DFT results

CsKHgF$_6$ (P3m1) by DFT-r2SCAN => average Bader volume of Cs 30.8 Å³, average Bader volume of K 21.1 Å³, average Bader volume of Hg 14.1 Å³, average Bader volume of F 15.7 Å³
MoSTe (R3m) by PBEsol on HSE06 bands+SOC => hole mobility within the (001) plane at 300 K 155.5 cm² V⁻¹ s⁻¹, average hole mobility in the strained plane at 300 K 155.5 cm² V⁻¹ s⁻¹